First-principles data

Crystal  Space group  Functional  Remark  Result
KU2(PO4)3  R-3c  r2SCAN+U  -  second-order elastic constant C$_{11}$ 118 GPa; second-order elastic constant C$_{12}$ 66.0 GPa; second-order elastic constant C$_{13}$ 59.1 GPa; second-order elastic constant C$_{33}$ 100 GPa; second-order elastic constant C$_{44}$ 34.5 GPa; second-order elastic constant C$_{14}$ -5.7 GPa
MnSb$_4$S$_7$  C2/m, monoclinic  r2SCAN+rVV10  -  second-order elastic constant C$_{44}$ 9.7 GPa; second-order elastic constant C$_{55}$ 15.0 GPa; second-order elastic constant C$_{66}$ 43.4 GPa; second-order elastic constant C$_{15}$ -2.1 GPa; second-order elastic constant C$_{25}$ 0.5 GPa; second-order elastic constant C$_{35}$ -0.9 GPa
BaU$_2$Te$_5$  I4/mcm, tetragonal  r2SCAN+rVV10  -  second-order elastic constant C$_{11}$ 77.2 GPa; second-order elastic constant C$_{12}$ 46.5 GPa; second-order elastic constant C$_{13}$ 21.5 GPa; second-order elastic constant C$_{33}$ 58.2 GPa; second-order elastic constant C$_{44}$ 22.3 GPa; second-order elastic constant C$_{66}$ 34.0 GPa
Ag$_2$W$_2$O$_7$  P$\bar{1}$, triclinic  r²SCAN  -  second-order elastic constant C$_{44}$ 32.1 GPa; second-order elastic constant C$_{55}$ 29.9 GPa; second-order elastic constant C$_{66}$ 21.7 GPa; second-order elastic constant C$_{14}$ 11.1 GPa; second-order elastic constant C$_{15}$ 7.3 GPa; second-order elastic constant C$_{16}$ 3.0 GPa
CaPt2GeSi  P4/nmm  r²SCAN  elastically unstable  second-order elastic constant C$_{11}$ 174 GPa; second-order elastic constant C$_{12}$ 68.4 GPa; second-order elastic constant C$_{13}$ 117 GPa; second-order elastic constant C$_{33}$ 200 GPa; second-order elastic constant C$_{44}$ 47.0 GPa; second-order elastic constant C$_{66}$ -16.0 GPa
Mg2ZnCrN4  I-42m  r²SCAN  -  second-order elastic constant C$_{11}$ 212 GPa; second-order elastic constant C$_{12}$ 112 GPa; second-order elastic constant C$_{13}$ 116 GPa; second-order elastic constant C$_{33}$ 210 GPa; second-order elastic constant C$_{44}$ 80.4 GPa; second-order elastic constant C$_{66}$ 89.9 GPa
La$_2$Zn$_2$Si  C2/m, monoclinic  r²SCAN  -  second-order elastic constant C$_{44}$ 42.7 GPa; second-order elastic constant C$_{55}$ 25.0 GPa; second-order elastic constant C$_{66}$ 34.5 GPa; second-order elastic constant C$_{15}$ -10.1 GPa; second-order elastic constant C$_{25}$ -9.9 GPa; second-order elastic constant C$_{35}$ -17.1 GPa
AgAu$_4$Zn$_5$  P4/mmm, tetragonal  r²SCAN  -  second-order elastic constant C$_{11}$ 134 GPa; second-order elastic constant C$_{12}$ 128 GPa; second-order elastic constant C$_{13}$ 125 GPa; second-order elastic constant C$_{33}$ 144 GPa; second-order elastic constant C$_{44}$ 54.1 GPa; second-order elastic constant C$_{66}$ 56.6 GPa